First-principles data

* Sr2ZnI6 (Pc): DFT (r2SCAN) cell volume V (Z = 2) 825.8 Å³, volume per atom 45.88 Å³
* Y-Zn-In compound Y$_{2}$ZnIn (P4/mmm): HISS unit cell volume 98.41 Å³, number of formula units Z 1
* GeNa$_{4}$S$_{4}$ (P$\bar{4}$2$_{1}$c): DFT (r2SCAN) cell volume V (Z = 2) 406.6 Å³
* Ba-Pt-Cu-Au compound BaPt$_{2}$Cu$_{2}$Au (Cccm): hybrid DFT (HSE06) unit cell volume (24 atoms) 458.7 Å³
* rhodochrosite (manganous carbonate) (R$\bar{3}$c): MS2 unit cell volume (hexagonal axes) 307.5 Å³, number of atoms in the cell 30, volume per atom 10.25 Å³
* Pt$_{5}$Sb$_{2}$ (platinum antimonide) (Cmcm): DFT (r2SCAN) volume of the unit cell 506.5 Å³, number of atoms in the cell 28, volume per atom 18.09 Å³
* LaAuPdGe$_{2}$ (lanthanum gold palladium germanide) (I$\bar{4}$m2): r2SCAN+D3(BJ)-ATM volume of the conventional unit cell 199.3 Å³, number of formula units Z 2
* Al$_{2}$BrClSe$_{2}$ (Cm): PET-OMAD-S+D3(BJ) (machine-learned potential) (remark: doubtful: it relaxed to a cell whose proportions differ from the given one's by over 8%) cell volume V (12 atoms) 291.0 Å³